tetragonal Li2ClBr (space group P-4m2), under an applied pressure of 0.5 GPa by r2SCAN => unit-cell parameter a 3.985 Å, lattice parameter c 5.586 Å, density ρ 2.419 g cm⁻³, average nearest-neighbor distance 2.404 Å, shortest Br–neighbor distance in the first coordination shell 2.496 Å, maximum distance from Br to its first-shell neighbors 2.496 Å
RbKSrCl4 (space group I4mm) by r²SCAN+rVV10 => energy above the hull (EAH) 115 meV atom⁻¹, E_coh per atom 3.74 eV per atom, density ρ 2.35 g cm⁻³
tetragonal CuBe2GaS4 (space group I-42m) by r2SCAN => 3d orbital population per Cu atom (occupied states) 9.8, occupied Cu 3d band center relative to the valence band maximum -1.42 eV, 4s orbital population per Ga atom (occupied states) 1.0, occupied Ga 4s band center relative to the valence band maximum -8.16 eV, 4p orbital population per Ga atom (occupied states) 1.7, 3p orbital population per S atom (occupied states) 4.6
Pb4Zr3TiO12 (space group P1), holes by HSE06 with spin–orbit coupling => Seebeck coefficient S at room temperature and doping concentration 1e+18 cm⁻³ 541 uV/K, Seebeck coefficient S at room temperature and doping concentration 1e+19 cm⁻³ 348 uV/K, Seebeck coefficient S at room temperature and doping concentration 1e+20 cm⁻³ 179 uV/K, Seebeck coefficient S at room temperature and doping concentration 1e+21 cm⁻³ 52 uV/K
tetragonal Mg3Pt2In (space group P4/mmm) by PBEsol => N(E) within ~0.2 eV of E_F 0.266 states/eV per atom, Voigt–Reuss–Hill shear modulus 39.01 GPa, Young's modulus E in the Hill approximation 100.7 GPa, elastic tensor component C11 179.4 GPa, elastic tensor component C12 30.75 GPa, elastic tensor component C13 50.68 GPa
monoclinic Al2SiO5 (space group C2/c) by r2SCAN => bulk elastic modulus 188 GPa [measured: Al2SiO5 (sillimanite, Pnma): bulk modulus 170.8 GPa (298 K, adiabatic, isotropic average)]
orthorhombic Cs3VCl6·4H2O (space group Immm) by HSE06 => calculated smallest direct band-gap energy E_g,dir 3.57 eV
tetragonal MgMnSn (space group P4/nmm), without spin polarization by PBEsol => unit-cell parameter a 4.074 Å, lattice parameter c 6.542 Å, density ρ 6.054 g cm⁻³, average nearest-neighbor distance 2.681 Å